Simulation summary

## Ta6C3N (space group R3), (11-26) surface
r2SCAN meta-GGA results
specific surface energy: 2.90 J/m^2

## Hf2IrAl3 (space group P63/mmc), (10-10) surface, 9.0 Å film
PET-OMat-S (machine-learned potential) results
specific surface energy: 1.56 J/m^2

## Ca2ZnGe3 (0001) (space group P63/mmc)
r2SCAN meta-GGA results
specific surface energy: 1.10 J/m^2

## CsSr2Nb3O10 (001) (space group P4/mmm)
r2SCAN meta-GGA results
remark: may be polar
specific surface energy: 1.34 J/m^2

## BaPd2SnBi (010) (space group P21/m), BaPd2SnBi termination above BaPd2SnBi
r²SCAN+rVV10 results
specific surface energy: 0.92 J/m^2

## Yb2MgS4 (111) (space group Fd-3m), half a layer of Yb termination above Mg
r2SCAN meta-GGA results
specific surface energy: 0.76 J/m^2

## AgAl (100) (space group P4/nmm), 7.1 Å thin film
HSE06 hybrid DFT results
remark: doubtful: it includes the strain energy of another functional's geometry
specific surface energy: 1.00 J/m^2

## Na6Be8O11 (10-1) (space group P-1), Na termination above Na and O
r2SCAN meta-GGA results
specific surface energy: 0.62 J/m^2

## Cs2NbI4F2 (312) (space group I4/mmm)
r²SCAN+rVV10 results
specific surface energy: 0.19 J/m^2

## TiSn5O12 (100) (space group P-421m)
r2SCAN meta-GGA results
specific surface energy: 1.35 J/m^2

## W7Mo5 (110) (space group Cmmm)
r2SCAN meta-GGA results
specific surface energy: 3.68 J/m^2

## chalcopyrite CuAlTe2 (102)
r2SCAN meta-GGA results
specific surface energy: 0.45 J/m^2

## Ti5Al2CN2 (space group R3m), (0001) surface
r2SCAN meta-GGA results
specific surface energy: 2.26 J/m^2

## Sc2S3 (space group R-3c), (10-10) surface, 7.4 Å film
r²SCAN+rVV10 results
specific surface energy: 0.72 J/m^2

## Nb9Ni4Ge (100) (space group I4/mcm), half a layer of NbGe termination above Nb
r2SCAN meta-GGA results
specific surface energy: 2.72 J/m^2

## RbCl2F (010) (space group Cm), 6.9 Å thin film
DFT (PBEsol) results
specific surface energy: 0.12 J/m^2

## Bi2O2(SO4) (space group C2/c), (110) surface
r2SCAN meta-GGA results
specific surface energy: 0.45 J/m^2

## Nd8AlCr7O24 (201) (space group P-1)
r²SCAN+U results
specific surface energy: 1.58 J/m^2

## TiW3B4 (211) (space group Amm2)
r2SCAN meta-GGA results
specific surface energy: 2.76 J/m^2

## Zr4TaN4 (310) (space group I4/m)
r²SCAN+rVV10 results
specific surface energy: 2.00 J/m^2

## BaAl2Se4 (110) (space group P4/nbm), half a layer of Ba termination above Se
r²SCAN+rVV10 results
specific surface energy: 0.52 J/m^2

## Gd3NSe3 (100) (space group Pnma)
r²SCAN+rVV10 results
specific surface energy: 0.52 J/m^2

## Zr2Pt2GaSb (space group I-42d), (110) surface, 8.8 Å film
PET-OMAD-S (machine-learned potential) results
specific surface energy: 1.72 J/m^2

## Hf2Mo2C3 (001) (space group C2/m), 15.6 Å thin film
r2SCAN meta-GGA results
specific surface energy: 2.38 J/m^2